GeSiB23As23 (#156) / r2SCAN+rVV10 / unit cell volume: 667.2 Å³ / number of formula units Z: 1
HfPdNiGa (#216) / OFR2 / unit cell volume (Z = 4): 235.8 Å³
L12 ScAl3 / DFT-PBEsol / unit cell volume: 67.61 Å³ / number of formula units Z: 1
Sr5Cu2O8 (#139) / r2SCAN+rVV10 / unit cell volume: 419.1 Å³ / number of formula units Z: 2 / volume per atom: 13.97 Å³
Sc2Ni17C3 (R-3m) / DFT-PBE / unit cell volume (hexagonal axes): 749.1 Å³ / number of atoms in the cell: 66 / volume per atom: 11.35 Å³
SrNi2Ga2 (#70) / DFT-PBEsol / unit cell volume (Z = 8): 725.2 Å³
Sr-gehlenite (Sr2Al2SiO7) (#35) / DFT-r2SCAN / unit cell volume: 649.4 Å³ / number of atoms in the cell: 48
Y4Ag4SeS3Te4 (Cm) / DFT-r2SCAN / unit cell volume: 836.9 Å³ / number of atoms in the cell: 32 / volume per atom: 26.15 Å³